SbSiTe₃ (R3̄) | r²SCAN+D4 | volume of the unit cell (hexagonal axes) 982.8 Å³ | number of formula units Z 6
NbSiC2 (P3m1) | PET-MAD-S 1.6 (machine-learned potential) | volume of the unit cell (8 atoms) 98.18 Å³ | volume per atom 12.27 Å³
lithium strontium orthosilicate (I4̄2m) | SevenNet-l3i5 (machine-learned potential) | volume of the unit cell (16 atoms) 184.4 Å³
Ti₃Zn₂Ga (Cmmm) | r²SCAN+D3(BJ) | volume of the unit cell (Z = 2) 179.3 Å³ | volume per atom 14.94 Å³